Crystal  Symmetry  Case  Functional  Remark  Maximum zone-center phonon frequency (no LO-TO splitting) [cm-1]
Ca3CdO4  Pmmm  -1% biaxial strain in the (001) plane  r²SCAN  without LO-TO splitting  469
GaAl₅N₅P  #146  -  SG4  without LO-TO splitting  702
Ag₃NbS₂TeSe  #8  +2% biaxial strain parallel to (001), zero out-of-plane strain  GGA-PBEsol  without LO-TO splitting  389
Li2TlAlSe2S2  C2  -  r²SCAN  without LO-TO splitting  448
vanadyl molybdate  #8  -  r2SCAN+U  without LO-TO splitting  951
TiIr7  Fm-3m  +2% biaxial strain in the (001) plane  GFN1-xTB (tight binding)  without LO-TO splitting  168
ZnMoN₂  #194  -  r2SCANh  without LO-TO splitting  756
Sr₃Al₂As₃P  #5  [100] axis strained uniaxially by -2.4%  r²SCAN  without LO-TO splitting  388
VFeF₆  #148  (0001)-plane biaxial strain: -2%  GGA-PBEsol  without LO-TO splitting  556
FeSiAl  #107  -  GGA-PBEsol  without LO-TO splitting  492
AgNa₂Cl₃  #164  -  r²SCAN  without LO-TO splitting  242
MnInGaTe₄  #82  -  r²SCAN  not the ground state; without LO-TO splitting  205
OsP4  C2221  -  r²SCAN  without LO-TO splitting  541
PbZrO3  Pnma  -  r²SCAN  has imaginary modes; without LO-TO splitting  771
Co(C₁₀H₈N₂)(C₂O₄)  #5  -  r2SCAN+rVV10  without LO-TO splitting  3178
CaTiIr₂Ge  #119  -  HSE  without LO-TO splitting  299